Calculated properties

Compound; Space group; Theory; Result
ordered Ga0.1875Al0.8125; Amm2; r²SCAN; "Drude plasma frequency 10.25 eV; vF,rms 13.2 ×10⁵ m/s; product of electrical resistivity ρ and carrier mean free path λ 6.55 ×10⁻¹⁶ Ω m²; ωp,min 9.98 eV; largest principal plasma frequency 10.45 eV; resistivity–mean free path product along the best axis 6.37 ×10⁻¹⁶ Ω m²"
EuPd2Si2; I4/mmm; r²SCAN; "Drude plasma frequency 4.03 eV; vF,rms 3.93 ×10⁵ m/s; product of electrical resistivity ρ and carrier mean free path λ 13.2 ×10⁻¹⁶ Ω m²; ωp,min 3.84 eV; largest principal plasma frequency 4.12 eV; resistivity–mean free path product along the best axis 13.2 ×10⁻¹⁶ Ω m²"
Sc3PdC4; Immm; r²SCAN; "Drude plasma frequency 2.87 eV; vF,rms 3.86 ×10⁵ m/s; product of electrical resistivity ρ and carrier mean free path λ 24.9 ×10⁻¹⁶ Ω m²; ωp,min 1.84 eV; largest principal plasma frequency 3.43 eV; resistivity–mean free path product along the best axis 20.2 ×10⁻¹⁶ Ω m²"
Ca3Ni6Pd2Pt; R-3m; r²SCAN; "Drude plasma frequency 3.16 eV; vF,rms 3.32 ×10⁵ m/s; product of electrical resistivity ρ and carrier mean free path λ 18.4 ×10⁻¹⁶ Ω m²; ωp,min 2.85 eV; largest principal plasma frequency 3.31 eV; resistivity–mean free path product along the best axis 16.9 ×10⁻¹⁶ Ω m²"
AmNi2GeP; I4mm; r²SCAN; "Drude plasma frequency 3.26 eV; vF,rms 2.94 ×10⁵ m/s; product of electrical resistivity ρ and carrier mean free path λ 14.6 ×10⁻¹⁶ Ω m²; ωp,min 2.50 eV; largest principal plasma frequency 3.58 eV; resistivity–mean free path product along the best axis 12.7 ×10⁻¹⁶ Ω m²"
CaVGe3; P63/mmc; r²SCAN; "Drude plasma frequency 2.11 eV; vF,rms 2.93 ×10⁵ m/s; product of electrical resistivity ρ and carrier mean free path λ 34.9 ×10⁻¹⁶ Ω m²"
ScZr2Rh9; P4/mmm; r²SCAN; "Drude plasma frequency 5.63 eV; vF,rms 4.60 ×10⁵ m/s; product of electrical resistivity ρ and carrier mean free path λ 7.78 ×10⁻¹⁶ Ω m²; ωp,min 5.42 eV; largest principal plasma frequency 5.73 eV; resistivity–mean free path product along the best axis 7.42 ×10⁻¹⁶ Ω m²"
SrPt5Ge2; Immm; r²SCAN; "Drude plasma frequency 3.77 eV; vF,rms 5.67 ×10⁵ m/s; product of electrical resistivity ρ and carrier mean free path λ 20.4 ×10⁻¹⁶ Ω m²; ωp,min 2.94 eV; largest principal plasma frequency 4.82 eV; resistivity–mean free path product along the best axis 12.7 ×10⁻¹⁶ Ω m²"
Ti3Fe2Ni; P4/mmm; r²SCAN; "Drude plasma frequency 4.59 eV; vF,rms 4.18 ×10⁵ m/s; product of electrical resistivity ρ and carrier mean free path λ 10.3 ×10⁻¹⁶ Ω m²; ωp,min 4.30 eV; largest principal plasma frequency 4.73 eV; resistivity–mean free path product along the best axis 9.45 ×10⁻¹⁶ Ω m²"
Co2Ni5Pd2; C2/m; r²SCAN; "Drude plasma frequency 5.71 eV; vF,rms 4.24 ×10⁵ m/s; product of electrical resistivity ρ and carrier mean free path λ 8.55 ×10⁻¹⁶ Ω m²; ωp,min 5.44 eV; largest principal plasma frequency 6.11 eV; resistivity–mean free path product along the best axis 7.62 ×10⁻¹⁶ Ω m²"
BaMg3Ni; Pm-3m; r²SCAN; "Drude plasma frequency 3.29 eV; vF,rms 4.39 ×10⁵ m/s; product of electrical resistivity ρ and carrier mean free path λ 22.5 ×10⁻¹⁶ Ω m²; transport spin polarisation 27 %"
Y2CoGe3; Pmm2; r²SCAN; "Drude plasma frequency 2.49 eV; vF,rms 3.99 ×10⁵ m/s; product of electrical resistivity ρ and carrier mean free path λ 35.1 ×10⁻¹⁶ Ω m²; ωp,min 1.56 eV; largest principal plasma frequency 3.32 eV; resistivity–mean free path product along the best axis 22.2 ×10⁻¹⁶ Ω m²"